First-principles data

Task: estimate the r²SCAN result for ScCo2GaC (scandium cobalt gallium carbide) (No. 63).
Answer: nearest-neighbour bond length d(Co–C) 1.71 Å, nearest-neighbour bond length d(Co–Ga) 2.35 Å and nearest-neighbour bond length d(Sc–C) 2.50 Å

Task: estimate the r2SCAN+rVV10 result for YAgCl4 (P2/m).
Answer: nearest-neighbour bond length d(Y–Cl) 2.61 Å and nearest-neighbour bond length d(Ag–Cl) 2.70 Å

Task: estimate the r²SCAN result for intermetallic Ba2Pt4Zn5 (No. 69).
Answer: nearest-neighbour bond length d(Pt–Zn) 2.50 Å and nearest-neighbour bond length d(Ba–Pt) 3.35 Å

Q: What does r²SCAN give for Ca3Cu4Ge4 (calcium copper germanide) (No. 71)?
A: The smallest germanium–germanium separation d_min is 2.49 Å, the smallest copper–copper separation d_min is 2.51 Å, the nearest-neighbour bond length d(Cu–Ge) is 2.51 Å and the nearest-neighbour bond length d(Ca–Ge) is 2.98 Å.

Task: estimate the r²SCAN result for intermetallic HfPtCuAl (No. 216).
Answer: nearest-neighbour bond length d(Hf–Cu) 2.73 Å, nearest-neighbour bond length d(Hf–Pt) 2.73 Å and nearest-neighbour bond length d(Pt–Al) 2.73 Å

Task: estimate the r²SCAN result for K2Zn(SO4)2 (P21/c).
Answer: nearest-neighbour bond length d(S–O) 1.46 Å, nearest-neighbour bond length d(Zn–O) 1.99 Å and nearest-neighbour bond length d(K–O) 2.65 Å

Task: estimate the r²SCAN result for HfZr2NiPd3As4 (Pm).
Answer: nearest-neighbour bond length d(Ni–As) 2.40 Å, nearest-neighbour bond length d(Pd–As) 2.45 Å, nearest-neighbour bond length d(Zr–As) 2.64 Å and nearest-neighbour bond length d(Hf–As) 2.71 Å

Task: estimate the r2SCAN+U result for BiCrWO6 (bismuth chromium tungsten oxide) (No. 102).
Answer: nearest-neighbour bond length d(W–O) 1.89 Å, nearest-neighbour bond length d(Cr–O) 1.99 Å and nearest-neighbour bond length d(Bi–O) 2.25 Å